| Crystal | Space group | Theory | Result |
|---|---|---|---|
| Ag4 Cr3 Fe2 Li3 O16 | Cm | r2SCAN+U | unit cell volume (Z = 2) 656.9 Å³ |
| B36 Tm1 V17 | P6/mmm | r2SCAN | unit cell volume (Z = 1) 429.3 Å³ |
| B6 La1 | Pm-3m | LDA | unit cell volume 69.02 Å³; number of formula units Z 1 |
| F2 O1 | Aea2 | HSEsol | unit cell volume (12 atoms) 245.5 Å³ |
| InAl2N3 | Cm | PBEsol+D3(BJ) | unit cell volume (24 atoms) 286.1 Å³ |
| Ag1 Cs2 F6 Ga1 | Fm-3m | SevenNet-0 (machine-learned potential) | unit cell volume 719.4 Å³; number of atoms in the cell 40; volume per atom 17.99 Å³ |
| F6 Fe2 K1 | C2/c | PBE+U | unit cell volume (36 atoms) 582.1 Å³ |
| Cr6 Ti7 | R-3m | r2SCAN | unit cell volume (hexagonal axes) 553.2 Å³; number of atoms in the cell 39; volume per atom 14.19 Å³ |
| Ca1 Cd1 S2 | P3m1 | r2SCAN | unit cell volume 98.76 Å³; number of formula units Z 1 |
| Al6 Co1 Ga2 | Immm | r2SCAN | unit cell volume 305.1 Å³; number of formula units Z 2; volume per atom 16.95 Å³ |
| Na2MgSnCl6 | R3 | PBEsol | unit cell volume (hexagonal axes) 743.5 Å³; number of atoms in the cell 30 |
| Co4 Cu2 Nb1 Ti3 | Amm2 | r2SCAN | unit cell volume (20 atoms) 264.0 Å³ |